r²SCAN+rVV10 shifted to the HSE06 gap gives monoclinic C11H17Cl3O4 [P2_1] an E_onset (direct absorption, α = 1/μm) of 5.81 eV, a computed absorption threshold measured from the band-gap energy of 0.08 eV, an E_onset (direct absorption, α = 10/μm) of 7.38 eV, a linear absorption coefficient (direct transitions, 589 nm) of 0.00 per μm and an ideal PCE at 0.5 μm absorber thickness (direct transitions only) of 0.0 %.
r²SCAN+rVV10 shifted to the HSE06 gap gives Cs2PaOBr5 [I4mm] an E_onset (direct absorption, α = 1/μm) of 4.59 eV, a computed absorption threshold measured from the band-gap energy of 0.19 eV, an E_onset (direct absorption, α = 10/μm) of 4.74 eV, a linear absorption coefficient (direct transitions, 589 nm) of 0.00 per μm and an ideal PCE at 0.5 μm absorber thickness (direct transitions only) of 0.0 %.
r²SCAN shifted to the HSE06 gap predicts that tetragonal MgCa2Ge2O7 [P-42_1m] has an E_onset (direct absorption, α = 1/μm) of 5.52 eV, a computed absorption threshold measured from the band-gap energy of 0.13 eV, an E_onset (direct absorption, α = 10/μm) of 6.05 eV, a linear absorption coefficient (direct transitions, 589 nm) of 0.00 per μm and an ideal PCE at 0.5 μm absorber thickness (direct transitions only) of 0.0 %.
r²SCAN shifted to the HSE06 gap gives monoclinic Ca2B2O5 (dicalcium diborate) [P2_1/c] an E_onset (direct absorption, α = 1/μm) of 7.36 eV, a computed absorption threshold measured from the band-gap energy of 0.75 eV, an E_onset (direct absorption, α = 10/μm) of 8.06 eV, a linear absorption coefficient (direct transitions, 589 nm) of 0.00 per μm and an ideal PCE at 0.5 μm absorber thickness (direct transitions only) of 0.0 %.